Crystal & Space group & Case & Theory & Result \\
\hline
half-Heusler FeTeTi & - & temperature: 300 & r2SCAN & maximum directional lattice thermal conductivity at 300 K from the Boltzmann transport equation with r2SCAN 25.22 W/m-K; direction-averaged phonon thermal conductivity of the isotopically pure crystal at 300 K from the Boltzmann transport equation with r2SCAN 26.84 W/m-K; τ_4ph⁻¹/τ_tot⁻¹ for heat-carrying modes (r2SCAN-BTE, T = 300 K) 3 %; phonon MFP at 50% of cumulative κL at 300 K from the Boltzmann transport equation with r2SCAN 69.8 nm; a-axis lattice thermal conductivity at 300 K (r2SCAN, phonon BTE) 25.22 W/m-K; κph(300 K) parallel to b from the Peierls–Boltzmann equation at the r²SCAN level 25.22 W/m-K \\
Tl2TeO4 & C2/c & temperature: 300 & r2SCAN & maximum directional lattice thermal conductivity at 300 K from the Boltzmann transport equation with r2SCAN 1.61 W/m-K; lattice contribution to the thermal conductivity along the least conducting axis at 300 K, calculated by solving the BTE with the r²SCAN functional 0.62 W/m-K; lattice thermal conductivity anisotropy ratio κ_max/κ_min at 300 K (BTE, r2SCAN) 2.61; direction-averaged phonon thermal conductivity of the isotopically pure crystal at 300 K from the Boltzmann transport equation with r2SCAN 1.06 W/m-K; mean relative phonon linewidth at 300 K (r2SCAN) 3.9 %; r2SCAN coherence fraction κC/(κP + κC) at 300 K 17 % \\
Ac2Ge2O7 & Cmc21 & temperature: 300 & r2SCAN & maximum directional lattice thermal conductivity at 300 K from the Boltzmann transport equation with r2SCAN 2.25 W/m-K; direction-averaged phonon thermal conductivity of the isotopically pure crystal at 300 K from the Boltzmann transport equation with r2SCAN 1.70 W/m-K; τ_4ph⁻¹/τ_tot⁻¹ for heat-carrying modes (r2SCAN-BTE, T = 300 K) 10 %; phonon MFP at 50% of cumulative κL at 300 K from the Boltzmann transport equation with r2SCAN 5.9 nm \\
rhombohedral NaO2Y & R-3m, no. 166 & temperature: 300, grain: 20 & r2SCAN & maximum directional lattice thermal conductivity at 300 K from the Boltzmann transport equation with r2SCAN 10.32 W/m-K; direction-averaged phonon thermal conductivity of the isotopically pure crystal at 300 K from the Boltzmann transport equation with r2SCAN 8.31 W/m-K; τ_4ph⁻¹/τ_tot⁻¹ for heat-carrying modes (r2SCAN-BTE, T = 300 K) 12 %; phonon MFP at 50% of cumulative κL at 300 K from the Boltzmann transport equation with r2SCAN 20.8 nm \\
cubic PtSiTi & F-43m, no. 216 & temperature: 300 & r2SCAN & maximum directional lattice thermal conductivity at 300 K from the Boltzmann transport equation with r2SCAN 28.95 W/m-K; lattice contribution to the thermal conductivity along the least conducting axis at 300 K, calculated by solving the BTE with the r²SCAN functional 28.95 W/m-K; lattice thermal conductivity anisotropy ratio κ_max/κ_min at 300 K (BTE, r2SCAN) 1.00; direction-averaged phonon thermal conductivity of the isotopically pure crystal at 300 K from the Boltzmann transport equation with r2SCAN 30.28 W/m-K; mean ratio of phonon line width to phonon frequency at 300 K (DFT-BTE, r2SCAN) 0.4 %; fractional contribution of intermode tunnelling to κph at T = 300 K from the phonon Boltzmann equation in r2SCAN 1 % \\
Ba3Sc2O5Cl2 & I4/mmm & temperature: 300 & r2SCAN & maximum directional lattice thermal conductivity at 300 K from the Boltzmann transport equation with r2SCAN 5.21 W/m-K; direction-averaged phonon thermal conductivity of the isotopically pure crystal at 300 K from the Boltzmann transport equation with r2SCAN 3.91 W/m-K; τ_4ph⁻¹/τ_tot⁻¹ for heat-carrying modes (r2SCAN-BTE, T = 300 K) 10 %; phonon MFP at 50% of cumulative κL at 300 K from the Boltzmann transport equation with r2SCAN 21.5 nm \\
NaReO4 & I41/a & temperature: 300 & r2SCAN & maximum directional lattice thermal conductivity at 300 K from the Boltzmann transport equation with r2SCAN 0.95 W/m-K; direction-averaged phonon thermal conductivity of the isotopically pure crystal at 300 K from the Boltzmann transport equation with r2SCAN 0.92 W/m-K; τ_4ph⁻¹/τ_tot⁻¹ for heat-carrying modes (r2SCAN-BTE, T = 300 K) 20 %; phonon MFP at 50% of cumulative κL at 300 K from the Boltzmann transport equation with r2SCAN 4.2 nm \\
orthorhombic K3O2Tl & Imm2, no. 44 & temperature: 300 & r2SCAN & maximum directional lattice thermal conductivity at 300 K from the Boltzmann transport equation with r2SCAN 1.08 W/m-K; lattice contribution to the thermal conductivity along the least conducting axis at 300 K, calculated by solving the BTE with the r²SCAN functional 0.80 W/m-K; lattice thermal conductivity anisotropy ratio κ_max/κ_min at 300 K (BTE, r2SCAN) 1.35; direction-averaged phonon thermal conductivity of the isotopically pure crystal at 300 K from the Boltzmann transport equation with r2SCAN 0.94 W/m-K; mean relative phonon linewidth at 300 K (r2SCAN) 7.3 %; r2SCAN coherence fraction κC/(κP + κC) at 300 K 18 % \\
melilite-type Be2GeLa2O7 & - & - & r2SCAN & maximum directional lattice thermal conductivity at 300 K from the Boltzmann transport equation with r2SCAN 7.18 W/m-K; phonon MFP at 50% of cumulative κL at 300 K from the Boltzmann transport equation with r2SCAN 86.3 nm; direction-averaged phonon thermal conductivity of the isotopically pure crystal at 300 K from the Boltzmann transport equation with r2SCAN 6.89 W/m-K; τ_4ph⁻¹/τ_tot⁻¹ for heat-carrying modes (r2SCAN-BTE, T = 300 K) 4 % \\
rhombohedral CaO4U & R-3m, no. 166 & temperature: 300 & r2SCAN & maximum directional lattice thermal conductivity at 300 K from the Boltzmann transport equation with r2SCAN 11.20 W/m-K; lattice contribution to the thermal conductivity along the least conducting axis at 300 K, calculated by solving the BTE with the r²SCAN functional 7.82 W/m-K; lattice thermal conductivity anisotropy ratio κ_max/κ_min at 300 K (BTE, r2SCAN) 1.43; direction-averaged phonon thermal conductivity of the isotopically pure crystal at 300 K from the Boltzmann transport equation with r2SCAN 10.11 W/m-K; mean ratio of phonon line width to phonon frequency at 300 K (DFT-BTE, r2SCAN) 1.8 %; fractional contribution of intermode tunnelling to κph at T = 300 K from the phonon Boltzmann equation in r2SCAN 3 % \\
monoclinic O6Sr3U & P2_1/c, no. 14 & temperature: 300 & r2SCAN & maximum directional lattice thermal conductivity at 300 K from the Boltzmann transport equation with r2SCAN 1.50 W/m-K; lattice contribution to the thermal conductivity along the least conducting axis at 300 K, calculated by solving the BTE with the r²SCAN functional 1.48 W/m-K; lattice thermal conductivity anisotropy ratio κ_max/κ_min at 300 K (BTE, r2SCAN) 1.01; direction-averaged phonon thermal conductivity of the isotopically pure crystal at 300 K from the Boltzmann transport equation with r2SCAN 1.49 W/m-K; mean relative phonon linewidth at 300 K (r2SCAN) 6.3 %; r2SCAN coherence fraction κC/(κP + κC) at 300 K 32 % \\